1. Ba1 O3 Pd2 [Cmmm]: r²SCAN N(E) within ~0.2 eV of E$_F$ 0.491 states/eV per atom
2. La1 Ni1 O2 [P4/mmm], at 5 GPa: PBEsol+U N(E) within ~0.2 eV of E$_F$ 0.110 states/eV per atom, degree of spin polarisation around E$_F$ 49.53 %, max. atomic spin moment m$_s$ 0.947 μB